Crystal	Space group	Functional	Result
HfMn6Ge6	P6/mmm	DFT-PBEsol	current weighted mean free path at 300 K 4.8 nm; size of the currents spin polarisation 0.0 %
InCo$_{2}$Nd	Pmma	DFT-PBEsol	current weighted mean free path at 300 K 6.4 nm; currents spin polarisation towards the majority 75 %